Calculations on HfTaCoNi in Amm2 with r²SCAN+rVV10 yield a unit-cell volume of 118.4 Å³ and a number of formula units Z of 2. Calculations on GaP in P63/mmc with rVV10 yield a cell volume V of 101.1 Å³ and a number of formula units Z of 2. With r²SCAN+rVV10, we obtain for InSb a cell volume (Z = 4) of 277.3 Å³. Calculations on NiPtO3 in P21/c with r²SCAN+U yield a volume of the conventional unit cell of 203.0 Å³ and a number of atoms in the cell of 20. Calculations on Pt2F7 in C2/c with r²SCAN+rVV10 yield a volume of the conventional unit cell of 957.6 Å³ and a number of atoms in the cell of 72. With rMS-RPBEl, we obtain for Cd3HgO4 in Pm-3m a conventional cell volume of 111.5 Å³ and a number of formula units Z of 1. With r²SCAN+rVV10, we obtain for Pd4Cu3H3 in I4mm a unit cell volume (20 atoms) of 200.4 Å³. Calculations on FeSi-type PdAl with r²SCAN+rVV10 yield a unit-cell volume of 114.1 Å³, a number of formula units Z of 4 and a volume per atom of 14.26 Å³. With r²SCAN+rVV10, we obtain for Te5S in C2 a unit-cell volume (Z = 2) of 387.2 Å³ and a volume per atom of 32.27 Å³. Calculations on ZrGe2 in P21/m with PET-MAD-S 1.6 (machine-learned potential) yield a unit-cell volume (6 atoms) of 110.0 Å³. With DFT-LDA, we obtain for TiHfCN in P4/mmm a volume of the conventional unit cell (4 atoms) of 42.19 Å³. With r2SCAN meta-GGA, we obtain for Cd2Sc2O5 in P-3m1 a volume of the unit cell of 117.6 Å³ and a number of atoms in the cell of 9. With MACE-MPA-0 (machine-learned potential), we obtain for RuNi2Cu5 in C2/m a cell volume (Z = 2) of 192.1 Å³. Calculations on D019 Ti3Sn in P63/mmc with DFT (PBEsol) yield a conventional cell volume (Z = 2) of 138.5 Å³. With r2SCAN meta-GGA, we obtain for ThPtH in P21/m a unit-cell volume (6 atoms) of 104.1 Å³. Calculations on Mn2FeGa3 in Cmce with r2SCAN meta-GGA yield a cell volume V of 656.6 Å³ and a number of atoms in the cell of 48.